When an In monovacancy in ScInF4 [C2/c, no. 15] (optimal growth conditions for forming the defect) is calculated with r²SCAN with HSE06 band edges, the E_form at the VBM (q = +1) is 0.27 eV, the E_form at the VBM (q = 0) is 0.53 eV and the E_form at the VBM (q = -1) is 1.68 eV.